DFT results

compound; space group; system; method; E_vac − E_CBM [eV]
Ba3AlAs3; Cmce; (100) surface, ending in 2 Ba over 2 As, from the bulk band edges; HSE06; 1.97
La2MnGaO6 (010); P21/c, #14; top layer 2 O, then La, from the bulk band edges; HSE06; 3.09
CdSb2 (100); I4122, #98; top layer Sb, then 2 Cd, from the bulk band edges; HSE06; 4.82
CuInS2; -; film with its surfaces parallel to the (010) planes, thickness t ≈ 8 Å (ordered-cell indices); HISS; 3.98
Cs2Cu3SnF12; R-3m; (0001) surface, ending in Cs over 3 F, from the bulk band edges; HSE06; 3.35
Cu3VTe3S; R3m; (10-11) surface, ending in half a plane of Cu over Te, from the bulk band edges; r2SCAN; 3.68
ZrSn3Se8; P2/m; sheet, 1 layer; rVV10; 6.11
ordered Mg0.2Cd0.4Zn0.4S (010); Cm, #8; film thickness 5.9 Å; PBEsol; 3.74
BaCuTaS4 (11-2); P21/m, #11; top layer CuS, then BaS, from the bulk band edges; HSE06; 3.44
spinel ZnAl2S4 (100); -; top layer a half layer of Zn, then 2 S, from the bulk band edges; r2SCAN; 3.66
InIrSe3 (0001); R-3, #148; top layer In, then 3 Se, from the bulk band edges; HSE06; 4.06
Cs2PbCl2Br2 (001); I4/mmm, #139; film thickness 8.9 Å; HISS+SOC; 3.11
Gd4Al4O11; Pm; (010) surface, ending in half a plane of Gd2O over 2 O, from the bulk band edges; r2SCAN; 1.15
Pb2(SO4)F2; C2/c; (001) surface, ending in Pb over O, from the bulk band edges; r2SCAN; 1.60
Ge2MoO6 (110); C2/c, #15; top layer Ge, then 3 O, from the bulk band edges; r2SCAN+U; 5.21
BaSn2S4 (101); Pnma, #62; top layer a half layer of Sn, then 2 S, from the bulk band edges; r2SCAN+rVV10; 3.32